DFT results

Crystal  Symmetry  Method  Remark  Energy of formation [eV/atom]
TiIr5P  P4/mmm  TPSS  doubtful: it includes the strain energy of another functional's geometry  -0.55
Li4MgSi2  R-3m, #166  r²SCAN+rVV10  -  -0.18